Simulation summary

r2SCAN gives Zr2Ir2Ga intermetallic in #15 an imaginary part of the dielectric constant due to interband transitions at 0.5 eV of 65, an imaginary part of the dielectric constant due to interband transitions at 0.75 eV of 49, an imaginary part of the dielectric constant due to interband transitions at 1 eV of 41, an imaginary part of the dielectric constant due to interband transitions at 1.25 eV of 29, an imaginary part of the dielectric constant due to interband transitions at 1.5 eV of 24 and an imaginary part of the dielectric constant due to interband transitions at 2 eV of 22.